First-principles data

- α-NaFeO2-type KCeS₂, substitutional Ba on the Ce site, 1 out of 7: PBEsol+SOC (remark: doubtful: the moment doesn't fit the electron count, so bands are partly filled on this k-mesh) net spin magnetic moment per cell 4.643 μB, maximum local spin moment 0.753 μB, largest absolute orbital contribution to an atom's magnetic moment 0.723 μB
- SnZrCl₆ (space group #148), substitutional Al on the Sn site, 1 out of 4: LAK net spin magnetic moment per cell 1 μB, maximum local spin moment 0.212 μB
- Ga4PAs3 (space group P3m1), neutral P-on-Ga antisite (site 7 of 8), 48-atom cell: vdW-DF-C09 net spin magnetic moment per cell 0.001 μB, maximum local spin moment 0.001 μB
- Cu₂CrSe₄, substitutional Ga on the Cu site in a sheet, 1 out of 8: HISS net spin magnetic moment per cell 2 μB, maximum local spin moment 2.562 μB
- ordered GeS₁.₅Se₀.₅ (space group #8), substitutional P on the S site (site 2 of 3), 16.7% P substitution: rVV10 net spin magnetic moment per cell 1 μB, maximum local spin moment 0.394 μB
- Sc₇CoBr₁₂ (space group #148), substitutional Hf on the Sc site (next to 5 Br and 1 Co), 14.3% Hf substitution: DFT (LDA) net spin magnetic moment per cell 0.999 μB, maximum local spin moment 0.474 μB
- BaIn₂Te₄ (space group #66), substitutional Bi on the Te site (site 1 of 2), 1 out of 16: optB86b-vdW net spin magnetic moment per cell 1.001 μB, maximum local spin moment 0.440 μB
- LiH₃O₂ (space group #12), neutral vacant H site (site 1 of 2), 48-atom supercell: TM net spin magnetic moment per cell 1 μB, maximum local spin moment 0.525 μB